compound  symmetry  method  unit cell volume [Å³]  number of atoms in the cell  volume per atom [Å³]
cubic BaSnO3  Pm-3m  DFT (PBEsol)  70.03  5  14.01